Simulation summary

formula; symmetry; case; method; remark; result
SrHg2In2; I4/mmm, #139; -; PET-OMAD-S (machine-learned potential); -; wavenumber of the lowest-lying optical phonon at the Brillouin zone centre (negative if imaginary) 29.70 1/cm
FeGaRuO6; P-31c, #163; 600 K; r2SCAN+U; "metallic, and in good metals electrons carry most of the heat; the lattice part leaves out scattering by electrons, so may be too high"; "phonon thermal conductivity (κ_ph) 2.7 W/m·K; isotopically pure κ_ph 2.7 W/m·K; polycrystalline lattice thermal conductivity (100 nm grain size) 2.3 W/m·K; lattice heat diffusivity 0.71 mm²/s; constant-volume heat capacity 3.75 MJ/(m³ K); heat-capacity-weighted anharmonic linewidth-to-frequency ratio in percent 5.4"
GaS; Pnnm, #58; -; r²SCAN; -; magnetization M 0.0 μB per atom
CdMg3S3Se; Pmm2, #25; -; r²SCAN; without LO-TO splitting; top zone-centre optical mode 383 1/cm
RaCaSi; P4/nmm, #129; -; HSE; -; computed VBM–CBM gap 0.5 eV
ZnAl2Se2S2; C2, #5; electrons as charge carriers; HSE06 + SOC; -; "highest power factor normalised by the relaxation time at 300 K 7.4 ×10¹⁰ W/(m K² s); highest power factor normalised by the relaxation time at 600 K 27 ×10¹⁰ W/(m K² s); highest power factor normalised by the relaxation time at 900 K 53 ×10¹⁰ W/(m K² s)"
HgCd3S3Te; P3m1; -; Stillinger-Weber (force field); -; "polycrystalline shear modulus in the Voigt-Reuss-Hill approximation 29.01 GPa; E_VRH 74.48 GPa; elastic modulus C11 96.82 GPa; elastic modulus C12 38.95 GPa; elastic modulus C13 35.43 GPa; elastic modulus C33 103.7 GPa"
petedunnite (CaZnSi2O6); C2/c, #15; zinc vacancy (V_Zn); DD-RSH-CAM; further charges may be stable; "charge-state transition level (2+/+) referenced to the VBM 2.18 eV; charge-state transition level (2+/+) under the CBM 6.14 eV; charge-state transition level (+/0) under the CBM 5.62 eV; charge-state transition level (0/2-) referenced to the VBM 2.93 eV; charge-state transition level (0/2-) under the CBM 5.40 eV"